| Compound | Space group | Theory | Total magnetic moment per formula unit [μB] |
|---|---|---|---|
| potassium zirconium osmium oxide (K$_2$ZrOsO$_6$) | Fm$\bar{3}$m | DFT (r2SCAN) | 0.00 |